DFT results

We ran PBEsol+DMFT on CoNi<sub>5</sub> (space group Cmmm, #65) (with the lattice vectors of CoPd<sub>5</sub>) and found that its max. long-lived d moment (PM state) is 1.813 μ_B and its largest equal-time local magnetic moment of any d shell is 1.961 μ_B. When skutterudite IrP<sub>3</sub> is calculated with HSE06+SOC, the Seebeck coefficient S of the undoped material at 600 K is 408 uV/K and the Seebeck coefficient S of the undoped material at 900 K is 276 uV/K. We ran HSE06 on oxygen substituting for nitrogen complexed with boron substituting for gallium (ON–BGa) in GaN and found that its binding energy of the complex for E<sub>F</sub> at the VBM (energy cost of separating the pair) is 0.48 eV, its binding energy of the complex for E<sub>F</sub> at midgap (energy cost of separating the pair) is 0.53 eV, its binding energy of the complex for E<sub>F</sub> at the CBM (energy cost of separating the pair) is 0.53 eV and its binding energy of the complex for neutral defects (energy cost of separating the pair) is 0.53 eV. We ran r²SCAN on Sc<sub>3</sub>CoAg<sub>2</sub> (space group Cmmm, #65) and found that its density of states N(E) averaged over approximately E<sub>F</sub> ± 0.4 eV is 0.719 states/eV per atom. We ran r²SCAN on NbSi<sub>31</sub> (space group Cm, #8) and found that its V/N is 20 Å^3/atom. We ran GGA-PBEsol on TaMoN (space group P4/nmm, #129) and found that its net magnetic moment μ is 0.0 Bohr magnetons per atom. When Hf<sub>3</sub>Mo<sub>3</sub>AsP<sub>2</sub> (space group P-62m, #189) is calculated with r²SCAN, the DOS(E<sub>F</sub>) (with SOC) is 0.35 per eV per atom. When K<sub>3</sub>TlF<sub>6</sub> (space group P2<sub>1</sub>/c, #14) (gap: G0W0) is calculated with the Bethe-Salpeter equation (on r2SCAN's bands), the S<sub>1</sub> exciton binding energy (BSE) is 2.385 eV, the energy separation from S<sub>1</sub> to the first bright excitonic state is 461 meV, the energy spacing from the lowest singlet exciton (S<sub>1</sub>) to the first nondark one is 257 meV, the first bright exciton's total oscillator strength is 0.51 per nm³, the f<sub>osc</sub> (first bright exciton, optimal polarization) is 1.5 per nm³ and the singlet–triplet exchange splitting of the lowest exciton is 1138.7 meV. When Cs2Sc(HPO3)2F (space group P-3m1) is calculated with r²SCAN, the ε<sub>inf</sub> is 2.57, the lowest optical phonon frequency at Γ is -87 1/cm and the top of the phonon spectrum at Γ with the LO–TO correction applied is 2346 1/cm. We ran r2SCAN+rVV10 on monolayer WS2 on Ni(100) and found that its work of adhesion W<sub>adh</sub> for rigid separation is 1.495 J/m2, its interfacial separation d<sub>int</sub> is 2.03 Å, its work function Φ of the contact is 5.066 eV and its vacuum level with the sheet relative to that without it is -0.434 eV. We ran r2SCAN+U+rVV10 on CoOF<sub>3</sub> (space group C2/m, #12) and found that its average QTAIM charge of Co is 1.94 e, its average QTAIM charge of O is 0.01 e and its average QTAIM charge of F is -0.65 e. When K<sub>3</sub>Pb<sub>2</sub>Cl<sub>8</sub> (space group P-1, #2) is calculated with r2SCAN+rVV10, the electron effective mass m* is 13.00 m_e. When RbLuTe<sub>2</sub> (space group P6<sub>3</sub>/mmc, #194) is calculated with PET-MAD-S 1.6 (machine-learned potential), the formation enthalpy is -1.6 eV per atom. When a neutral silicon vacancy (VSi) in a sheet of SiAsS (supercell of 36 atoms) is calculated with r²SCAN, the IP is 5.7 eV. When TaVW<sub>5</sub>Re (space group R3m, #160) is calculated with r²SCAN, the formation enthalpy is -0.1 eV per atom. Measurements on YTe (Fm-3m) find a band gap of 0 eV (a metal, no gap). When YTe (space group P6<sub>3</sub>/mmc, #194) is calculated with r2SCAN+rVV10, the bandgap calculated with spin–orbit coupling (SOC) is 0.00 eV. When SmTiGe (space group I4/mmm, #139) is calculated with r²SCAN, the elastic modulus c<sub>11</sub> is 136 GPa, the elastic modulus c<sub>12</sub> is 62.8 GPa, the elastic modulus c<sub>13</sub> is 55.9 GPa, the elastic modulus c<sub>33</sub> is 153 GPa, the elastic modulus c<sub>44</sub> is 56.1 GPa and the elastic modulus c<sub>66</sub> is 91.2 GPa. We ran r2SCAN with HSE06 band edges on a gallium vacancy (VGa) in Ag<sub>2</sub>Ga<sub>2</sub>TeS<sub>3</sub> (space group C2, #5) and found that its no. of unpaired e⁻ (charge +1) is 0.00, its no. of unpaired e⁻ (charge 0) is 1, its no. of unpaired e⁻ (charge -1) is 0.00, its no. of unpaired e⁻ (charge -2) is 1 and its no. of unpaired e⁻ (charge -3) is 0.00. We ran r2SCAN+rVV10 with independent particles and HSE06's gap, at long wavelengths on InAlTe<sub>3</sub> (space group Cc, #9) and found that its Δn(ω→0) in the IPA is 0.095 and its static refractive index in the independent-particle approximation is 2.88. When Ti3C2Sb (space group P63/mmc) is calculated with r²SCAN, the D(E<sub>F</sub>) is 0.40 per eV per atom. When Zr<sub>6</sub>C<sub>4</sub>As (space group Cmcm, #63) is calculated with r²SCAN, the absorption cross section per particle volume (C<sub>abs</sub>/V) for a small sphere immersed in water, 400 to 700 nm is 14 μm²/μm³ and the absorption cross section per particle volume (C<sub>abs</sub>/V) for a small sphere immersed in water, 700 to 1350 nm is 6.2 μm²/μm³. We ran r²SCAN on LuBi<sub>2</sub>O<sub>4</sub>I (space group P4/mmm, #123) and found that its calculated density is 8.95 g/cm³, its energy above the convex hull of competing phases is -30 meV atom⁻¹ and its E<sub>coh</sub> is 4.75 eV per atom. We ran r²SCAN on Li<sub>2</sub>MgZrO<sub>4</sub> (space group I-4m2, #119) and found that its V/N is 10 Å^3/atom. When 1L-MoTe<sub>2</sub>/1L-In2Se3-tet is calculated with r2SCAN+rVV10, the adhesion energy is 14.31 meV/Å², the interface spacing is 3.702 Å and the interface dipole energy is -0.039 eV.